Simulation summary

| formula | space group | method | result |
|---|---|---|---|
| Zn2Cd8S2Te5Se3 | C2, #5 | PBEsol | unit-cell volume 1164 Å³; number of atoms in the cell 40 |
| Al2RuSr | Cmcm, #63 | HSE06 | cell volume V 353.0 Å³; number of atoms in the cell 16; volume per atom 22.07 Å³ |
| Cs2PtC2 | P-3m1 | r2SCAN | unit cell volume (5 atoms) 146.2 Å³ |
| PtHfSi | Imm2, #44 | PET-OMAD-S (machine-learned potential) | unit-cell volume (12 atoms) 194.9 Å³ |
| Pb4SnCGe4 | R3m, #160 | r2SCAN | unit cell volume (hexagonal axes, Z = 3) 860.3 Å³ |
| K2NiF4-type Ca2SiO4 | - | r2SCAN0 | cell volume V (Z = 2) 145.7 Å³; volume per atom 10.41 Å³ |
| Ga2Pd3Sr3 | Pnma, #62 | r2SCAN | volume of the unit cell 783.0 Å³; number of atoms in the cell 32; volume per atom 24.47 Å³ |
| Fe4IrPdGe2 | P-4m2 | PBEsol | volume of the unit cell 100.7 Å³; number of atoms in the cell 8; volume per atom 12.58 Å³ |
| Al3InSb2P2 | P3m1, #156 | LDA | unit cell volume 201.9 Å³; number of formula units Z 1 |
| TiSi3O8 | C2/m, #12 | LDA | volume of the unit cell 200.2 Å³; number of formula units Z 2 |
| CdMgO2 | R-3m, #166 | PBEsol | unit-cell volume (hexagonal axes, 12 atoms) 133.8 Å³; volume per atom 11.15 Å³ |
| AlIrTcTa | P42/mmc, #131 | PET-OMAD-S (machine-learned potential) | unit cell volume 117.4 Å³; number of atoms in the cell 8 |
| NbTe2 | R3m, #160 | r2SCAN+rVV10 | unit cell volume (hexagonal axes) 244.0 Å³; number of formula units Z 3 |
| HfGeO4 | Pmmm | LDA | cell volume V (Z = 2) 130.5 Å³; volume per atom 10.87 Å³ |
| W2Zr3O10 | P21/c, #14 | HSE06 | cell volume V 361.2 Å³; number of atoms in the cell 30 |
| V3Ta3AsP5 | Cm, #8 | MACE-MPA-0 (machine-learned potential) | unit cell volume (24 atoms) 354.4 Å³; volume per atom 14.77 Å³ |
| InTh2 | I4/mcm, #140 | r2SCAN | unit-cell volume 370.0 Å³; number of atoms in the cell 12 |
| BaTiPb2O6 | F-43m | HSE06 | volume of the conventional unit cell 548.0 Å³; number of formula units Z 4 |
| In4AsPBi2 | I-4, #82 | PBEsol | volume of the conventional unit cell 508.6 Å³; number of formula units Z 2 |
| InSb | - | LDA | cell volume V 266.4 Å³; number of formula units Z 4 |
| TaAgF6 | R-3m, #166 | LDA | unit-cell volume (hexagonal axes) 300.6 Å³; number of formula units Z 3 |
| Mn2MgSrO6 | Pmn21, #31 | r2SCAN+U | unit cell volume 205.0 Å³; number of formula units Z 2 |
| W3HfS4O4 | Cmmm, #65 | PBE | volume of the unit cell 365.5 Å³; number of atoms in the cell 24; volume per atom 15.23 Å³ |
| Cd3ZnTe4 | Amm2, #38 | r2SCAN | volume of the unit cell (16 atoms) 536.1 Å³ |